DFT results

crystal	symmetry	functional	result	lab value
MnO$_8$P$_2$Zn$_2$	P-1	r²SCAN+U shifted to the HSE06 gap	refractive index at 589 nm (at 27° from c) 1.70; refractive index at 589 nm (at 25° from b) 1.73; refractive index at 589 nm (at 58° from a) 1.74	-
F$_{10}$NbSb	P-1	r²SCAN+rVV10 shifted to the HSE06 gap	refractive index at 589 nm (at 30° from b) 1.50; refractive index at 589 nm (at 15° from a) 1.53; refractive index at 589 nm (at 29° from c) 1.55	-
CaCl$_6$NaTl	P-31c	r²SCAN+rVV10 shifted to the HSE06 gap	refractive index at 589 nm (across c) 1.85; refractive index at 589 nm (along c) 1.83	-
AsGaNa	C2/m	r²SCAN shifted to the HSE06 gap	refractive index at 589 nm (at 16° from c) 3.47; refractive index at 589 nm (along b) 3.61; refractive index at 589 nm (at 26° from a) 3.76	-
C$_{16}$H$_{11}$ClN$_2$OS$_2$	P-1	r²SCAN+rVV10 shifted to the HSE06 gap	refractive index at 589 nm (at 38° from a) 1.70; refractive index at 589 nm (at 29° from c) 1.92; refractive index at 589 nm (at 41° from b) 2.25	-
Na$_4$O$_5$Te	P-1	r²SCAN shifted to the HSE06 gap	refractive index at 589 nm (at 35° from b) 1.70; refractive index at 589 nm (at 43° from a) 1.73; refractive index at 589 nm (at 18° from c) 1.74	-
Al$_2$BiGaS$_6$	C2/c	r²SCAN+rVV10 shifted to the HSE06 gap	refractive index at 589 nm (nearly perpendicular to the bc plane) 2.48; refractive index at 589 nm (along b) 2.58; refractive index at 589 nm (at 8° from c) 2.67	-
BaAuCmSe$_3$	Cmcm	r²SCAN+rVV10 shifted to the HSE06 gap	refractive index at 589 nm (along a) 3.10; refractive index at 589 nm (along b) 2.96; refractive index at 589 nm (along c) 3.08	-
C$_{12}$H$_{16}$OSi	P2$_1$	r²SCAN+rVV10 shifted to the HSE06 gap	refractive index at 589 nm (perpendicular to the bc plane) 1.68; refractive index at 589 nm (along b) 1.69; refractive index at 589 nm (along c) 1.84	-
cobalt(II) tantalate	P321	r²SCAN+U shifted to the HSE06 gap	refractive index at 589 nm (across c) 2.29; refractive index at 589 nm (along c) 2.38	-
trizinc diborate	P-1	r²SCAN shifted to the HSE06 gap	refractive index at 589 nm (at 40° from a) 1.65; refractive index at 589 nm (at 43° from c) 1.72; refractive index at 589 nm (at 52° from c) 1.72	-
AlBrCl$_4$Pb	C2/m	r²SCAN shifted to the HSE06 gap + spin-orbit coupling	refractive index at 589 nm (along b) 1.79; refractive index at 589 nm (at 25° from a) 1.86; refractive index at 589 nm (at 48° from c) 1.90	-
AcBi$_2$BrO$_4$	P4/mmm	r²SCAN shifted to the HSE06 gap + spin-orbit coupling	refractive index at 589 nm (across c) 2.56; refractive index at 589 nm (along c) 2.28	-
F$_8$Li$_4$U	Pnma	r²SCAN+U shifted to the HSE06 gap	refractive index at 589 nm (along a) 1.51; refractive index at 589 nm (along b) 1.52; refractive index at 589 nm (along c) 1.50	-
K$_3$Pm$_3$S$_8$Zr	R-3m	r²SCAN+rVV10 shifted to the HSE06 gap	refractive index at 589 nm (across c) 2.45; refractive index at 589 nm (along c) 2.22	-
Ca$_2$MnO$_6$Sb	P2$_1$/m	r²SCAN+U shifted to the HSE06 gap	refractive index at 589 nm (at 16° from a) 1.98; refractive index at 589 nm (at 20° from c) 2.14; refractive index at 589 nm (along b) 2.23	-
C$_{18}$H$_{20}$N$_2$Se$_2$	P-1	r²SCAN+rVV10 shifted to the HSE06 gap	refractive index at 589 nm (at 44° from c) 1.61; refractive index at 589 nm (at 50° from c) 2.10; refractive index at 589 nm (at 34° from b) 2.23	-
Li$_3$MnNi$_3$O$_8$	P-1	r²SCAN+U shifted to the HSE06 gap	refractive index at 589 nm (at 50° from b) 2.37; refractive index at 589 nm (at 34° from c) 2.70; refractive index at 589 nm (along a) 2.77	-
C$_{20}$H$_{17}$ClN$_2$O$_4$	P1	r²SCAN+rVV10 shifted to the HSE06 gap	refractive index at 589 nm (at 52° from a) 1.69; refractive index at 589 nm (at 32° from b) 1.90; refractive index at 589 nm (at 40° from a) 2.00	-
beta-manganese(IV) oxide	P4$_2$/mnm	r²SCAN+U shifted to the HSE06 gap	refractive index at 589 nm (across c) 3.19; refractive index at 589 nm (along c) 3.17	refractive index = 2.4 (pyrolusite, at 589 nm)
CaI$_2$·2H$_2$O	C2/m	r²SCAN+rVV10 shifted to the HSE06 gap	refractive index at 589 nm (along b) 1.74; refractive index at 589 nm (at 39° from c) 1.78; refractive index at 589 nm (at 47° from a) 1.87	-
La2TiS5	Pnma	r²SCAN shifted to the HSE06 gap	refractive index at 589 nm (along a) 3.38; refractive index at 589 nm (along b) 3.67; refractive index at 589 nm (along c) 3.45	-
HgCdI2	R3m	r²SCAN+rVV10 shifted to the HSE06 gap	refractive index at 589 nm (across c) 2.49; refractive index at 589 nm (along c) 2.64	-
InNa$_2$O$_4$Sc	P2/m	r²SCAN shifted to the HSE06 gap	refractive index at 589 nm (nearly perpendicular to the ab plane) 1.82; refractive index at 589 nm (at 3° from a) 1.92; refractive index at 589 nm (along b) 1.92	-